Compound & Space group & Method & Volume of the conventional unit cell [Å³] & Number of formula units Z \\
\hline
BaCdCu & P-6m2 & r2SCAN+D3(BJ)-ATM & 86.44 & 1 \\